Simulation summary

When the potassium copper chloride K₃Cu₂Cl₆ (Immm, #71) is calculated with r²SCAN+rVV10, the formation enthalpy is -1.6 eV atom⁻¹.
When Ni_In in ordered AgIn₀.₅Al₀.₅Te₂ (I4̄, #82) is calculated with r²SCAN+rVV10 with HSE06 band edges, the ZPL (e⁻ capture at q = 0) is 0.99 eV, the relaxation energy for electron capture in charge state 0 is 0.15 eV, the average phonon energy for electron capture in charge state 0 is 18 meV, the lower bound on the electron–phonon coupling strength (Huang–Rhys S) for electron capture at defect charge 0 is 8.6, the classical CC-diagram barrier to nonradiative electron trapping by a defect of charge 0 is 1.15 eV and the PL peak position for radiative electron capture by the 0 charge state is 0.84 eV.
When Ca2Tc3O8 (C2/m) is calculated with r²SCAN, the electron density-of-states effective mass is 11 m_0, the effective density of states in the conduction band at room temperature is 9.6e+20 cm^-3, the gap to the next-higher conduction band in the same spin channel is 0.00 eV, the effective mass of holes is 13 m_0, the mdh* is 12 m_0 and the effective density of states in the valence band at room temperature is 1.1e+21 cm^-3.
We ran r²SCAN+rVV10 on ordered Sr₃Sb₁.₅P₀.₅ (P2₁/c, #14) and found that its first-order pressure coefficient of the electronic gap is 33.4 meV/GPa, its calculated dE_g/d ln V is -1.03 eV, its calculated slope of the minimum direct gap vs. ln(V/V0) is -1.03 eV and its bulk modulus −V(∂P/∂V) is 30.8 GPa.
When the lithium magnesium uranium sulfide Li₃Mg₂US₆ (C2/m, #12) is calculated with r²SCAN, the magnesium electric field gradient (Vzz) is 0.081 ×10²¹ V/m², the (Vxx − Vyy)/Vzz at the Mg site is 0.46, the unsigned quadrupole coupling constant (QCC) of Mg is 0.390 MHz and the highest pure quadrupole resonance frequency of magnesium is 0.113 MHz.
When orthorhombic LaOS(201) covered by cubic Pd(110), fit 4 is calculated with r²SCAN+rVV10 (remark: this method failed a lab check: work of separation), the ideal work of separation (W_sep) is 1.83 J/m2.
When the sodium ytterbium niobium oxide Na₂YbNb₂O₇ (Imm2, #44) is calculated with r²SCAN, the transport spin polarization is 17 %.
We ran r²SCAN+rVV10 on C₁₄H₉Cu₂N₅S₂ (P1̄, #2) and found that its formation enthalpy is 0.0 eV atom⁻¹.
We ran r²SCAN on KSr3Ta4O12 (P-6m2) and found that its volume is 14 Å^3/atom.
We ran r²SCAN on GeV₃C₃Sn (Amm2, #38) and found that its DOS within ~0.2 eV of EF is 0.631 states/eV per atom, its VRH shear modulus G is 37.28 GPa, its Hill-averaged Young's modulus is 102.7 GPa, its Poisson's ratio (Hill) is 0.377, its isotropic aggregate VP is 5.923 km s⁻¹ and its polycrystalline transverse sound velocity is 2.633 km s⁻¹.
We ran r²SCAN + SOC on p-type carriers in magnesium peroxide (Pa3̄, #205) and found that its absolute Seebeck coefficient S(T = 600 K) at doping level N = 1e+18 cm⁻³ is 845 uV/K, its absolute Seebeck coefficient S(T = 600 K) at doping level N = 1e+19 cm⁻³ is 646 uV/K, its absolute Seebeck coefficient S(T = 600 K) at doping level N = 1e+20 cm⁻³ is 448 uV/K and its absolute Seebeck coefficient S(T = 600 K) at doping level N = 1e+21 cm⁻³ is 252 uV/K.
We ran r²SCAN on RbSm(CO3)2 (C2/c) and found that its bulk modulus divided by modulus of rigidity is 2.42, its longitudinal sound velocity is 4.69 km s⁻¹, its S-wave velocity VS is 2.42 km s⁻¹, its average sound velocity is 2.71 km s⁻¹, its θD is 334 K and its minimal lattice thermal conductivity (k_min) is 0.91 W/(m K).